DFT results

Task: estimate the DFT-r2SCAN result for LiCuPuSe3 (Cmcm).
Answer: sizes of spin moments (with spin-orbit coupling, Pu) 4.10 μB

Task: estimate the DFT-r2SCAN result for ordered Ba0.5Sr0.5 (P21/m).
Answer: nearest neighbours (Ba–Sr) 4.23 Å

Task: estimate the r²SCAN+U result for Na2Mn(SO4)2·4H2O (P21/c).
Answer: bulk modulus 37 GPa

Task: estimate the DFT-r2SCAN result for LT-zirconium molybdate.
Answer: largest shear thickness coupling k2 3.7 %, largest clamped film e31f 0.30 C/m² and largest harvesting figure 0.8 GPa

Task: estimate the DFT-r2SCAN result for Sr2CuO2F (R-3m).
Answer: bulk modulus 60 GPa

Task: estimate the r²SCAN+U result for hexagonal TlNiF3 (P63/mmc).
Answer: electron mass (in the ab plane) 1.5 m_e and electron mass (along c) 1.8 m_e

Q: What does r²SCAN+rVV10 give for 71.8HfO2–14.7La2O3–13.5Al2O3 glass (mol%) (remark: a learned potential made the glass)?
A: The harmonic heat capacity (100 K) is 0.134 J/(g K), the harmonic heat capacity (150 K) is 0.199 J/(g K), the harmonic heat capacity (200 K) is 0.250 J/(g K), the harmonic heat capacity (250 K) is 0.288 J/(g K), the harmonic heat capacity (300 K) is 0.316 J/(g K) and the harmonic heat capacity (400 K) is 0.352 J/(g K).

Q: What does r²SCAN+rVV10 give for wurtzite indium antimonide?
A: The mean on site force constant (In) is 111 N/m and the mean on site force constant (Sb) is 130 N/m.

Task: estimate the rev-vdW-DF2 result for rock-salt scandium antimonide (Fm-3m).
Answer: density 5.54 g/cm³, energy above competing phases -158 meV/atom and states at Fermi level 0.18 per eV per atom

Q: What does r²SCAN+rVV10 shifted to the HSE06 gap give for C16H17AlBrNS (P-1)?
A: The onset of direct absorption at 1 per μm is 3.49 eV, the calculated onset above band gap is 0.05 eV, the onset of direct absorption at 10 per μm is 3.74 eV, the direct absorption at 589 nm is 0.00 per μm and the efficiency of an ideal solar cell 0.5 μm thick by direct absorption is 1.3 %.

Task: estimate the r²SCAN+U result for Mn2SiF8 (C2/m).
Answer: shear modulus 29.2 GPa, Young's modulus 79.3 GPa, Poisson ratio 0.36, density 3.97 g/cm³, hydrostatic bulk modulus 91.0 GPa and universal anisotropy index 4.3

Q: What does DFT-PBEsol give for a neutral arsenic-site vacancy (V_As) (site 1 of 4) in ordered AlP0.5As0.5 (R3m) (simulation box of 48 atoms) (remark: doubtful: the moment doesn't fit the electron count, so bands are partly filled on this k-mesh)?
A: The net spin moment of the cell is 0.763 μB and the largest spin moment on one atom is 0.059 μB.